DFT results

Compound; Space group; Case; Theory; Remark; Result
MgNbIr2; P4/mmm, tetragonal; -; r²SCAN; -; "Nb 4d partial density of states at the Fermi level per eV per Nb atom 1.20; Ir 5d partial density of states at the Fermi level per eV per Ir atom 0.49"
Li2Se(110) with a NbAs2(001) overlayer; -; -; r2SCAN+rVV10; -; "shortest nearest-neighbour distance across the interface 2.61 Å; interface dipole 0.654 eV"
Sc5GeBi4; I4/m; -; r2SCAN+rVV10; -; "Vzz(Ge) 4.64 ×10²¹ V/m²; EFG asymmetry (Ge) 0.00; size of the Ge NMR quadrupolar coupling CQ 22.0 MHz; highest zero-field quadrupole resonance frequency of the Ge nuclei 3.67 MHz; Vzz(Bi) 5.69 ×10²¹ V/m²; EFG asymmetry (Bi) 0.14"
NaCdZn2F8; I-4; -; r²SCAN; -; "nearest-neighbour Zn–F distance 1.88 Å; nearest-neighbour Cd–F distance 2.26 Å; nearest-neighbour Na–F distance 2.30 Å"
CoPdAgIn; Pmmm, orthorhombic; +4.5% shear, axes [001] and [010]; vdW-DF-C09; doubtful: it relaxed to a cell whose proportions differ from the given one's by over 8%; "density of states within about 0.2 eV of the Fermi energy 0.954 states/eV per atom; avg. Fermi velocity vF 2.008 10⁵ m/s; spin polarization P close to the Fermi level -70.67 %; highest spin moment of any atom 1.147 μB; strain energy per atom 5.252 meV/atom; τ 2.371 GPa"
calcium thiogallate; Fddd, orthorhombic; Ca monovacancy, 8b site (0.12, 0.12, 0.62); r2SCAN with HSE06 band edges; further charges may be stable; "(+2/0) level relative to the valence band maximum 0.65 eV; (+2/0) level's depth below the conduction band minimum 3.30 eV; (0/-2) level relative to the valence band maximum 1.02 eV; (0/-2) level's depth below the conduction band minimum 2.93 eV"
CoNi4Be8; C2/m; -; r²SCAN; -; bulk modulus 181 GPa
Eu2Ir3Ga9; Cmcm, orthorhombic; Ir-193 Moessbauer spectrometry; r²SCAN; -; average isomer shift relative to Ir metal -0.24 mm/s
Sc6TeSe3; P2_1/m, monoclinic; -; r²SCAN; -; ΔHf -1.3 eV per atom
pyrochlore KOs2O6; -; -; r²SCAN; The state that began with all its spins parallel has lost its moments, and lies 57 meV per spin above this order in r2SCAN, which is far less than parallel spins do in the model. So its spins don't follow the model, and none of these values can be relied on; mean combined spin moment of each Os atom and the polarization it induces 1.33 μB
Co2MnO6; Cmce; -; r2SCAN+U+rVV10; -; site-resolved magnetic moment (Mn) 2.64 μB
AgSn2GeSe4; P2/m, monoclinic; Sn-119 Moessbauer spectrometry; r²SCAN; -; ⟨δ⟩ relative to CaSnO3 or SnO2 3.30 mm/s
Sr2PdGa10; I4/mmm, tetragonal; -; r²SCAN; -; density of states at the Fermi level 0.28 per eV per atom
Ba5TeS4; C2/m, monoclinic; temp. 600 K; r2SCAN+rVV10; -; "intragranular κ_lat along the a axis (grain size 100 nm) 1.1 W/mK; b-axis lattice thermal conductivity of a single 100 nm grain 1.2 W/mK; lattice thermal conductivity κL of an individual 100 nm crystallite along the c axis 1.1 W/mK"
CaRe3(OH)3S4·3H2O; P-3, trigonal; -; r2SCAN + SOC; -; r2SCAN gap with SOC 2.73 eV
Sb-doped Er3Si5(11-21)/Si(001) interface (Sb on Si site); -; incorporated dose: 1.69x10^14 at/cm2; r²SCAN; "a nearly equal site gives another shift; a lone dopant may differ; an idealized interface; this method failed its lab check"; "electron injection barrier at the contact 0.21 eV; p-type Schottky barrier height 0.57 eV"